Task: estimate the a hydrogen-like model (on r2SCAN+rVV10's band mass) result for chlorine on the tellurium site (Cl$_{Te}$) in ordered Cd$_{0.6}$Zn$_{0.4}$Te$_{0.2}$Se$_{0.8}$ (Imm2) (remark: a hydrogen-like estimate).
Answer: defect's donor level by HSE06, below the conduction-band bottom 0.01 eV and defect's deepest level by HSE06, from the nearer band edge 0.01 eV

Q: What does the study of a defect in HSE06 (with r2SCAN's lattice and size correction) give for O vacancy in AuScO2 (R-3m)?
A: The defect's donor level by HSE06, below the conduction-band bottom is 2.93 eV and the distance of the O vacancy's deepest level from a band edge, by HSE06 is 0.02 eV.